We ran GGA-PBE on Y₂LuP₃ (P-3m1, #164) and found that its energy of formation is -1.64 eV per atom. When HfNbCN (P3m1) is calculated with SevenNet-l3i5 (machine-learned potential), the energy of formation is -1.11 eV per atom.